DFT results

Within r²SCAN, Al₄YGd (F4̄3m) (m/n superlattice, m = 1, n = 1) is found to have a calculated energy band gap of 0.00 eV. Within HSE, Ge2P2S6 (Pc) is found to have a calculated energy band gap of 2.89 eV. ZnTi₃C₂O₂ (P3̄m1) was studied in r²SCAN, where its calculated energy band gap equals 0.00 eV. InCuBr₄ (I4̄) was studied in SCAN0, where its calculated energy band gap equals 3.53 eV. Within HSE, K₂TeS₄ (C2/m) is found to have a calculated energy band gap of 2.41 eV. Within HSE, VCu₃Te₃S (R3m) is found to have a calculated energy band gap of 1.05 eV. The (10-11) surface of Ca4S3 (R-3m) (10.2 Å film) was studied in HSE, where its calculated energy band gap equals 0.00 eV. Within r2SCAN0, α-CoI₂ (P3̄m1) (geometry from r2SCAN+U with rVV10 dispersion) is found to have a calculated energy band gap of 4.00 eV.